First-principles data

## Rb₃TaTe₂Se₂ in No. 42
r²SCAN+rVV10 results
ΔE(VB1–VB2): 0.10 eV

## K₂PuCl₆ in No. 2
hybrid DFT (HSE06) results
calculated lowest direct bandgap: 3.02 eV

## MgRh4Se8 in F-43m
DFT (r2SCAN) results
imaginary dielectric function ε2 (interband only) at 0.5 eV: 32
imaginary dielectric function ε2 (interband only) at 0.75 eV: 8.6
imaginary dielectric function ε2 (interband only) at 1 eV: 5.6
imaginary dielectric function ε2 (interband only) at 1.25 eV: 6.3
imaginary dielectric function ε2 (interband only) at 1.5 eV: 7.3
imaginary dielectric function ε2 (interband only) at 2 eV: 13

## brannerite-type CdV₂O₆ in No. 12
r²SCAN+U results
shear modulus G: 46 GPa
modulus of elasticity in tension: 117 GPa